Calculations on Sr₂ZrSnO₆ (P4/mcc) with PBEsol yield a unit cell volume of 270.3 Å³ and a number of formula units Z of 2.
Calculations on 1T-PtTe₂ with PBE+D3(BJ)-ATM yield a unit cell volume (3 atoms) of 73.19 Å³.
With r2SCAN, we obtain for Pd₄AuSn (C2/m) a unit cell volume of 193.0 Å³, a number of formula units Z of 2 and a volume per atom of 16.08 Å³.
With SOGGA, we obtain for Ni4CdSb (C2/m) a unit cell volume (12 atoms) of 157.2 Å³.
Calculations on ZnAl₂Te₄ (P-42c) with HSE06 yield a unit cell volume of 435.1 Å³ and a number of atoms in the cell of 14.
Calculations on CdZn₅S₃Se₃ (P3m1) with PBEsol+U yield a unit cell volume (Z = 1) of 255.6 Å³.
Calculations on Ra₂Fe₄AsP₃ (Amm2) with LDA yield a unit cell volume of 357.5 Å³ and a number of formula units Z of 2.
Calculations on CdHg₂Zn₂Se₅ (I-4m2) with vdW-DF-cx yield a unit cell volume (20 atoms) of 523.9 Å³ and a volume per atom of 26.19 Å³.
With r2SCAN, we obtain for Ti2RhPtPb2 (P-6m2) a unit cell volume (6 atoms) of 108.6 Å³.
With PET-OMat-S (machine-learned potential), we obtain for Pb₃CdSSe₃ (P4mm) a unit cell volume of 223.1 Å³ and a number of formula units Z of 1.
Calculations on MnGa₃Nb₁₁WO₃₆ (P1) with r2SCAN yield a unit cell volume of 634.4 Å³ and a number of atoms in the cell of 52.
Calculations on CsRbNa2S2 (P4mm) with WC yield a unit cell volume of 171.0 Å³ and a number of atoms in the cell of 6.
Calculations on RbKSrCr₂O₈ (R3m) with HSE06 yield a unit cell volume (hexagonal axes) of 617.6 Å³ and a number of formula units Z of 3.
Calculations on Fe₇O₉F₃ (P1) with r2SCAN+U yield a unit cell volume of 204.6 Å³, a number of atoms in the cell of 19 and a volume per atom of 10.77 Å³.
With r2SCAN+rVV10, we obtain for ScIrSbTe5 (P21/m) a unit cell volume (Z = 4) of 907.2 Å³.
Calculations on V₄SiSnC₂ (P-6m2) with r2SCAN yield a unit cell volume of 98.08 Å³, a number of atoms in the cell of 8 and a volume per atom of 12.26 Å³.
With r2SCAN+rVV10, we obtain for GeTaF₇ (P2₁/m) a unit cell volume of 232.4 Å³ and a number of formula units Z of 2.
With PBE, we obtain for galena (PbS) (Fm-3m) a unit cell volume (Z = 4) of 216.4 Å³.
With r2SCAN, we obtain for Ca₂Ni₃O₆ (C2/m) a unit cell volume of 242.0 Å³ and a number of atoms in the cell of 22.
Calculations on BeZnCd₄Se₆ (Cm) with MS0 yield a unit cell volume of 611.6 Å³ and a number of atoms in the cell of 24.
With SCAN, we obtain for ScAg₂Ga (P4/mmm) a unit cell volume (Z = 1) of 72.99 Å³ and a volume per atom of 18.25 Å³.
With HSE12s, we obtain for AlB2-type ScB₂ a unit cell volume (Z = 1) of 29.87 Å³.
Calculations on Co₃PtCu₈Al₂ (Pm) with PBEsol yield a unit cell volume of 166.9 Å³, a number of formula units Z of 1 and a volume per atom of 11.92 Å³.
With HSE06, we obtain for MgCdSeS (P1) a unit cell volume (8 atoms) of 200.4 Å³ and a volume per atom of 25.05 Å³.
Calculations on KF3 (R-3m) with r2SCAN+rVV10 yield a unit cell volume (hexagonal axes, 12 atoms) of 168.7 Å³.
With r2SCAN, we obtain for TaNbMoMn (Imm2) a unit cell volume of 123.7 Å³, a number of atoms in the cell of 8 and a volume per atom of 15.46 Å³.
Calculations on Mg₅Pd₆As (Cmmm) with r2SCAN yield a unit cell volume of 375.4 Å³ and a number of formula units Z of 2.
Calculations on W₃Au₅ (Im-3m) with r2SCAN yield a unit cell volume (Z = 2) of 269.2 Å³.
With r2SCAN, we obtain for Ti₃MoB₂ (Amm2) a unit cell volume (Z = 2) of 149.2 Å³.
With HSE03, we obtain for Zr₄GaZnC₂ (P-6m2) a unit cell volume of 136.6 Å³ and a number of formula units Z of 1.
Calculations on Ti₂InAl (P4/mmm) with LAK yield a unit cell volume of 72.60 Å³ and a number of formula units Z of 1.
Calculations on SnSb (P-6m2) with PBE yield a unit cell volume (Z = 1) of 55.37 Å³ and a volume per atom of 27.68 Å³.